First-principles data

- Sc23ReSe24S24 (space group No. 1): r2SCAN meta-GGA unit cell volume (72 atoms) 1544 Å³
- VMo2C3 (space group No. 187): SevenNet-l3i5 (machine-learned potential) volume of the conventional unit cell 120.9 Å³, number of formula units Z 2, volume per atom 10.07 Å³
- Ra2GdPaO6 (space group No. 225): r2SCAN meta-GGA conventional cell volume (40 atoms) 710.8 Å³
- MgGe2Bi2 (space group No. 166): r²SCAN+rVV10 unit cell volume (hexagonal axes) 384.9 Å³, number of atoms in the cell 15
- ZrMoN2 (space group P-6m2): MACE-MPA-0 (machine-learned potential) (remark: doubtful: it relaxed to a cell whose proportions differ from the given one's by over 8%) unit cell volume 44.69 Å³, number of atoms in the cell 4, volume per atom 11.17 Å³
- LiZrRuSb (space group No. 216): r2SCAN meta-GGA conventional cell volume (16 atoms) 264.8 Å³, volume per atom 16.55 Å³
- Hf4AuGa (space group No. 97): HSE06 hybrid DFT unit-cell volume (12 atoms) 244.0 Å³
- SnMoS4 (space group No. 12): PBE+D3(BJ) unit cell volume 479.9 Å³, number of formula units Z 4
- ZrSi4C5 (space group I-4): WC unit cell volume 227.6 Å³, number of formula units Z 2
- CaBeSbH (space group No. 156): r2SCAN meta-GGA cell volume 69.67 Å³, number of formula units Z 1
- PdNi (space group R-3m): MACE-MPA-0 (machine-learned potential) cell volume (hexagonal axes) 80.32 Å³, number of atoms in the cell 6
- B8P7N (space group P3m1): GFN1-xTB (tight binding) unit cell volume 178.0 Å³, number of atoms in the cell 16, volume per atom 11.12 Å³
- Cr2Te3Se (space group P21): HSE06 hybrid DFT unit-cell volume (12 atoms) 291.2 Å³
- MoRh3Al2 (space group No. 123): DFT (PBEsol) volume of the unit cell 80.97 Å³, number of formula units Z 1
- BaSnWO6 (space group No. 149): DFT (PBEsol) volume of the conventional unit cell (9 atoms) 140.3 Å³
- HfZr2SiS8 (space group Pmm2): DFT (PBEsol) cell volume V 225.1 Å³, number of atoms in the cell 12